When the La-Sr-Pd compound LaSr3Pd (#107) is calculated with PET-MAD-S 1.6 (machine-learned potential), the E_f is -0.18 eV/atom.

We ran optB88-vdW on the Ir-Pt-Cu-Ga compound IrPtCuGa (#216) and found that its E_f is -0.24 eV/atom.

When the thallium titanium tin chloride TlTiSn2Cl8 (#2) is calculated with r2SCAN+U+rVV10, the E_f is -1.38 eV/atom.

We ran rev-vdW-DF2 on MgTeMoO6 (#18) and found that its E_f is -2.06 eV/atom.